Calculated properties

CaPd3Sc2 in P4/mmm, tetragonal | r²SCAN | λ 0.25 | relative contribution of the three lowest phonon branches to λ 29 % | SC transition temperature (Tc) 0.00 K | superconducting Tc from anisotropic theory 0.00 K | electronic heat capacity coefficient renormalised by electron-phonon coupling 10 mJ/(K² mol of formula units) | density of states at the Fermi level for both spins 0.57 per eV per atom
C3NSc2W2 in R-3m, rhombohedral | r²SCAN | shear modulus 135 GPa | modulus of elasticity 349 GPa
Cd5HgS4Te2 in P1 | GGA-PBEsol | θ_D from elastic constants 184.9 K
ordered Mg0.5Zn0.5Se in I-42d, tetragonal, V(Zn) center | HSE (remark: further charges may be stable) | (+2/0) charge transition level above the VBM 0.58 eV | (+2/0) charge transition level below the CBM 2.48 eV | (0/-1) charge transition level above the VBM 1.13 eV | (0/-1) charge transition level below the CBM 1.93 eV | (-1/-2) charge transition level above the VBM 1.18 eV | (-1/-2) charge transition level below the CBM 1.88 eV
SSe2Zr in P21/m, monoclinic | r2SCAN+rVV10 | compression modulus 37 GPa
NbSi2Ti2 in P4/mbm, tetragonal | r2SCAN+rVV10 | atomic volume 15 Å3/atom
MnSe5Zn4 in R3m, rhombohedral | r²SCAN | convex hull distance ΔE_hull 6 meV/atom | cohesive energy 3.04 eV per atom | theoretical density 5.10 g/cc [measured: Zn0.8Mn0.2Se (alloy, wurtzite, P63mc): density 5.0685 g/cm³ (X-ray density, X-ray diffraction)]
Ca3CuGa3Sn2 in P-62m | r²SCAN | interband ε_2 at 3 eV 10 | interband ε_2 at 5 eV 5.1
InPt2Y2 in P4/mbm, tetragonal | r²SCAN | reflectance at a wavelength of 450 nm 49 % | reflectance at a wavelength of 550 nm 52 % | reflectance at a wavelength of 633 nm 52 % | reflectance at a wavelength of 650 nm 51 %
CrO12Sc6 in R-3, rhombohedral | r²SCAN | calculated rate of change of the minimum vertical gap with the natural logarithm of volume 0.46 eV | bulk modulus (K) 180 GPa
CsF5V in C2/c, monoclinic | r2SCAN+U | on-site magnetic moment m_V 0.78 Bohr magnetons
Tl2PbZrS4 in C2/c | r2SCAN+rVV10 | distance between the nearest zirconium and sulfur atoms 2.54 Å | distance between the nearest lead and sulfur atoms 2.92 Å | distance between the nearest thallium and sulfur atoms 3.04 Å